Simulation summary

Crystal & Symmetry & Functional & E_form [eV/atom] \\
\hline
Ga4Rh3NiSr2 & P-4m2 & r²SCAN & -0.6 \\